{"formula": "hexagonal Sn3La5O", "sg": "P6_3/mcm", "xc": "r²SCAN", "σ_abs/V for a small spherical nanoparticle in water at λ = 400–700 nm [μm²/μm³]": 16, "σ_abs/V for a small spherical nanoparticle in water at λ = 700–1350 nm [μm²/μm³]": 6.3}
{"formula": "MgIr4", "sg": "I4/m", "xc": "r²SCAN", "σ_abs/V for a small spherical nanoparticle in water at λ = 400–700 nm [μm²/μm³]": 7.1, "σ_abs/V for a small spherical nanoparticle in water at λ = 700–1350 nm [μm²/μm³]": 2.3}
{"formula": "MgIn2", "sg": "Cmcm", "xc": "r²SCAN", "σ_abs/V for a small spherical nanoparticle in water at λ = 400–700 nm [μm²/μm³]": 3.6, "σ_abs/V for a small spherical nanoparticle in water at λ = 700–1350 nm [μm²/μm³]": 1.1}
{"formula": "tetragonal Ga3Ir4MgCa2", "sg": "P-4m2", "xc": "r²SCAN", "σ_abs/V for a small spherical nanoparticle in water at λ = 400–700 nm [μm²/μm³]": 16, "σ_abs/V for a small spherical nanoparticle in water at λ = 700–1350 nm [μm²/μm³]": 5.5}
{"formula": "monoclinic In5Ag2Mg4", "sg": "P2/m", "xc": "r²SCAN", "σ_abs/V for a small spherical nanoparticle in water at λ = 400–700 nm [μm²/μm³]": 7.3, "σ_abs/V for a small spherical nanoparticle in water at λ = 700–1350 nm [μm²/μm³]": 1.3}
{"formula": "Bi2MgO5", "sg": "Cmcm", "xc": "r²SCAN", "σ_abs/V for a small spherical nanoparticle in water at λ = 400–700 nm [μm²/μm³]": 6.7, "σ_abs/V for a small spherical nanoparticle in water at λ = 700–1350 nm [μm²/μm³]": 20}
{"formula": "Ca3AgGe3", "sg": "C2/m", "xc": "r²SCAN", "σ_abs/V for a small spherical nanoparticle in water at λ = 400–700 nm [μm²/μm³]": 11, "σ_abs/V for a small spherical nanoparticle in water at λ = 700–1350 nm [μm²/μm³]": 6.0}
{"formula": "rhombohedral ZnIr4Hf2Sc", "sg": "R-3m", "xc": "r²SCAN", "σ_abs/V for a small spherical nanoparticle in water at λ = 400–700 nm [μm²/μm³]": 15, "σ_abs/V for a small spherical nanoparticle in water at λ = 700–1350 nm [μm²/μm³]": 5.8}
{"formula": "monoclinic AcBa5S6", "sg": "C2/m", "xc": "r2SCAN+rVV10", "σ_abs/V for a small spherical nanoparticle in water at λ = 400–700 nm [μm²/μm³]": 0.31, "σ_abs/V for a small spherical nanoparticle in water at λ = 700–1350 nm [μm²/μm³]": 12}
{"formula": "trigonal Cu3Ir2Sc4", "sg": "P-3m1", "xc": "r²SCAN", "σ_abs/V for a small spherical nanoparticle in water at λ = 400–700 nm [μm²/μm³]": 18, "σ_abs/V for a small spherical nanoparticle in water at λ = 700–1350 nm [μm²/μm³]": 5.4}
{"formula": "orthorhombic NiDySi2", "sg": "Cmcm", "xc": "r²SCAN", "σ_abs/V for a small spherical nanoparticle in water at λ = 400–700 nm [μm²/μm³]": 15, "σ_abs/V for a small spherical nanoparticle in water at λ = 700–1350 nm [μm²/μm³]": 7.6}
{"formula": "tetragonal Bi2Sc", "sg": "I4/mmm", "xc": "r2SCAN+rVV10", "σ_abs/V for a small spherical nanoparticle in water at λ = 400–700 nm [μm²/μm³]": 17, "σ_abs/V for a small spherical nanoparticle in water at λ = 700–1350 nm [μm²/μm³]": 4.5}
{"formula": "orthorhombic In5Zn2Sr", "sg": "Immm", "xc": "r²SCAN", "σ_abs/V for a small spherical nanoparticle in water at λ = 400–700 nm [μm²/μm³]": 8.6, "σ_abs/V for a small spherical nanoparticle in water at λ = 700–1350 nm [μm²/μm³]": 2.3}
{"formula": "Ti3Ru2Ag", "sg": "P4/mmm", "xc": "r²SCAN", "σ_abs/V for a small spherical nanoparticle in water at λ = 400–700 nm [μm²/μm³]": 9.2, "σ_abs/V for a small spherical nanoparticle in water at λ = 700–1350 nm [μm²/μm³]": 4.2}
{"formula": "tetragonal InIrGe", "sg": "P4/nmm", "xc": "r²SCAN", "σ_abs/V for a small spherical nanoparticle in water at λ = 400–700 nm [μm²/μm³]": 22, "σ_abs/V for a small spherical nanoparticle in water at λ = 700–1350 nm [μm²/μm³]": 4.5}
{"formula": "monoclinic Bi3PtTe", "sg": "P2_1/m", "xc": "r2SCAN+rVV10", "σ_abs/V for a small spherical nanoparticle in water at λ = 400–700 nm [μm²/μm³]": 11, "σ_abs/V for a small spherical nanoparticle in water at λ = 700–1350 nm [μm²/μm³]": 3.5}
{"formula": "tetragonal Ir2NbTiLa", "sg": "I-4m2", "xc": "r²SCAN", "σ_abs/V for a small spherical nanoparticle in water at λ = 400–700 nm [μm²/μm³]": 14, "σ_abs/V for a small spherical nanoparticle in water at λ = 700–1350 nm [μm²/μm³]": 5.4}
{"formula": "TiMnFeGa", "sg": "F-43m", "xc": "r²SCAN", "σ_abs/V for a small spherical nanoparticle in water at λ = 400–700 nm [μm²/μm³]": 14, "σ_abs/V for a small spherical nanoparticle in water at λ = 700–1350 nm [μm²/μm³]": 5.9}
{"formula": "hexagonal ordered Hf0.5Zr0.5Zn3", "sg": "P-6m2", "xc": "r²SCAN", "σ_abs/V for a small spherical nanoparticle in water at λ = 400–700 nm [μm²/μm³]": 16, "σ_abs/V for a small spherical nanoparticle in water at λ = 700–1350 nm [μm²/μm³]": 5.1}
{"formula": "orthorhombic ordered Ba0.5Sr0.5Al", "sg": "Amm2", "xc": "r²SCAN", "σ_abs/V for a small spherical nanoparticle in water at λ = 400–700 nm [μm²/μm³]": 23, "σ_abs/V for a small spherical nanoparticle in water at λ = 700–1350 nm [μm²/μm³]": 8.2}
{"formula": "tetragonal Ga2PtIrCa", "sg": "P4/nmm", "xc": "r²SCAN", "σ_abs/V for a small spherical nanoparticle in water at λ = 400–700 nm [μm²/μm³]": 20, "σ_abs/V for a small spherical nanoparticle in water at λ = 700–1350 nm [μm²/μm³]": 4.4}
{"formula": "cubic YLa6S8", "sg": "Fm-3m", "xc": "r2SCAN+rVV10", "σ_abs/V for a small spherical nanoparticle in water at λ = 400–700 nm [μm²/μm³]": 16, "σ_abs/V for a small spherical nanoparticle in water at λ = 700–1350 nm [μm²/μm³]": 33}
{"formula": "BaCuGe", "sg": "Pnma", "xc": "r²SCAN", "σ_abs/V for a small spherical nanoparticle in water at λ = 400–700 nm [μm²/μm³]": 21, "σ_abs/V for a small spherical nanoparticle in water at λ = 700–1350 nm [μm²/μm³]": 5.7}
{"formula": "Sr2Pd4Zn3Ge", "sg": "P-4m2", "xc": "r²SCAN", "σ_abs/V for a small spherical nanoparticle in water at λ = 400–700 nm [μm²/μm³]": 29, "σ_abs/V for a small spherical nanoparticle in water at λ = 700–1350 nm [μm²/μm³]": 4.8}